First-principles data

[r2SCAN+rVV10 shifted to the HSE06 gap] C16H38Br2N2O2 [P-1, triclinic]: direct optical absorption onset E_onset at 1 μm⁻¹ = 6.61 eV, calculated E_onset − Eg = 0.16 eV, direct optical absorption onset E_onset at 10 μm⁻¹ = 6.80 eV, 589 nm absorption coefficient due to k-conserving transitions = 0.00 per μm, ideal PCE at 0.5 μm absorber thickness (direct transitions only) = 0.0 %
[r2SCAN shifted to the HSE06 gap + spin-orbit coupling] ThPb2F8 [C2/m, monoclinic]: direct optical absorption onset E_onset at 1 μm⁻¹ = 6.22 eV, calculated E_onset − Eg = 0.16 eV, direct optical absorption onset E_onset at 10 μm⁻¹ = 6.42 eV, 589 nm absorption coefficient due to k-conserving transitions = 0.00 per μm, ideal PCE at 0.5 μm absorber thickness (direct transitions only) = 0.0 %
[r2SCAN+rVV10 shifted to the HSE06 gap] Ba2CN2Cl2 [C2/m, monoclinic]: direct optical absorption onset E_onset at 1 μm⁻¹ = 5.39 eV, calculated E_onset − Eg = 0.19 eV, direct optical absorption onset E_onset at 10 μm⁻¹ = 5.53 eV, 589 nm absorption coefficient due to k-conserving transitions = 0.00 per μm, ideal PCE at 0.5 μm absorber thickness (direct transitions only) = 0.0 %
[r2SCAN+U shifted to the HSE06 gap] UPbTlCl6 [P-31c, trigonal]: direct optical absorption onset E_onset at 1 μm⁻¹ = 2.91 eV, calculated E_onset − Eg = 0.12 eV, direct optical absorption onset E_onset at 10 μm⁻¹ = 3.46 eV, 589 nm absorption coefficient due to k-conserving transitions = 0.00 per μm, ideal PCE at 0.5 μm absorber thickness (direct transitions only) = 5.4 %
[r2SCAN+rVV10 shifted to the HSE06 gap] AlNa2Br5 [Cmcm, orthorhombic]: direct optical absorption onset E_onset at 1 μm⁻¹ = 4.43 eV, calculated E_onset − Eg = 0.31 eV, direct optical absorption onset E_onset at 10 μm⁻¹ = 4.85 eV, 589 nm absorption coefficient due to k-conserving transitions = 0.00 per μm, ideal PCE at 0.5 μm absorber thickness (direct transitions only) = 0.0 %
[r2SCAN+rVV10 shifted to the HSE06 gap] Cd2MgCs3Cl9 [P-3m1, trigonal]: direct optical absorption onset E_onset at 1 μm⁻¹ = 4.30 eV, calculated E_onset − Eg = 0.30 eV, direct optical absorption onset E_onset at 10 μm⁻¹ = 6.53 eV, 589 nm absorption coefficient due to k-conserving transitions = 0.00 per μm, ideal PCE at 0.5 μm absorber thickness (direct transitions only) = 0.0 %
[r2SCAN+rVV10 shifted to the HSE06 gap] K2NpO2Br4 [C2/m]: direct optical absorption onset E_onset at 1 μm⁻¹ = 3.35 eV, calculated E_onset − Eg = 0.49 eV, direct optical absorption onset E_onset at 10 μm⁻¹ = 3.85 eV, 589 nm absorption coefficient due to k-conserving transitions = 0.00 per μm, ideal PCE at 0.5 μm absorber thickness (direct transitions only) = 1.7 %
[r2SCAN shifted to the HSE06 gap] PdKRb2F6 [I4/m, tetragonal]: direct optical absorption onset E_onset at 1 μm⁻¹ = 3.48 eV, calculated E_onset − Eg = 0.43 eV, 589 nm absorption coefficient due to k-conserving transitions = 0.00 per μm, ideal PCE at 0.5 μm absorber thickness (direct transitions only) = 0.8 %
[r2SCAN+U shifted to the HSE06 gap] MnCa5O6 [C2/m, monoclinic]: direct optical absorption onset E_onset at 1 μm⁻¹ = 5.43 eV, calculated E_onset − Eg = 0.98 eV, direct optical absorption onset E_onset at 10 μm⁻¹ = 5.88 eV, 589 nm absorption coefficient due to k-conserving transitions = 0.00 per μm, ideal PCE at 0.5 μm absorber thickness (direct transitions only) = 0.0 %
[r2SCAN shifted to the HSE06 gap] La(OH)2Cl [Pnma]: direct optical absorption onset E_onset at 1 μm⁻¹ = 6.61 eV, calculated E_onset − Eg = 0.28 eV, direct optical absorption onset E_onset at 10 μm⁻¹ = 6.92 eV, 589 nm absorption coefficient due to k-conserving transitions = 0.00 per μm, ideal PCE at 0.5 μm absorber thickness (direct transitions only) = 0.0 %
[r2SCAN+U shifted to the HSE06 gap] MnLi3SbO6 [C2, monoclinic]: direct optical absorption onset E_onset at 1 μm⁻¹ = 4.35 eV, calculated E_onset − Eg = 0.16 eV, direct optical absorption onset E_onset at 10 μm⁻¹ = 4.44 eV, 589 nm absorption coefficient due to k-conserving transitions = 0.00 per μm, ideal PCE at 0.5 μm absorber thickness (direct transitions only) = 0.0 %
[r2SCAN shifted to the HSE06 gap] GaAmTeO6 [P-31c]: direct optical absorption onset E_onset at 1 μm⁻¹ = 3.29 eV, calculated E_onset − Eg = 0.08 eV, direct optical absorption onset E_onset at 10 μm⁻¹ = 3.35 eV, 589 nm absorption coefficient due to k-conserving transitions = 0.00 per μm, ideal PCE at 0.5 μm absorber thickness (direct transitions only) = 1.8 %
[r2SCAN shifted to the HSE06 gap] Ag2MgSiS4 [I-4]: direct optical absorption onset E_onset at 1 μm⁻¹ = 3.31 eV, calculated E_onset − Eg = 0.38 eV, direct optical absorption onset E_onset at 10 μm⁻¹ = 4.16 eV, 589 nm absorption coefficient due to k-conserving transitions = 0.00 per μm, ideal PCE at 0.5 μm absorber thickness (direct transitions only) = 2.1 %
[r2SCAN shifted to the HSE06 gap + spin-orbit coupling] PbB4O7 [Pmn2_1, orthorhombic]: direct optical absorption onset E_onset at 1 μm⁻¹ = 5.61 eV, calculated E_onset − Eg = 0.57 eV, direct optical absorption onset E_onset at 10 μm⁻¹ = 5.68 eV, 589 nm absorption coefficient due to k-conserving transitions = 0.00 per μm, ideal PCE at 0.5 μm absorber thickness (direct transitions only) = 0.0 %
[r2SCAN shifted to the HSE06 gap] RbBiHgF6 [P312]: direct optical absorption onset E_onset at 1 μm⁻¹ = 4.97 eV, calculated E_onset − Eg = 0.03 eV, direct optical absorption onset E_onset at 10 μm⁻¹ = 4.97 eV, 589 nm absorption coefficient due to k-conserving transitions = 0.00 per μm, ideal PCE at 0.5 μm absorber thickness (direct transitions only) = 0.0 %
[r2SCAN+rVV10 shifted to the HSE06 gap] KOH·4H2O [P2_1/c, monoclinic]: direct optical absorption onset E_onset at 1 μm⁻¹ = 6.87 eV, calculated E_onset − Eg = 0.21 eV, direct optical absorption onset E_onset at 10 μm⁻¹ = 7.77 eV, 589 nm absorption coefficient due to k-conserving transitions = 0.00 per μm, ideal PCE at 0.5 μm absorber thickness (direct transitions only) = 0.0 %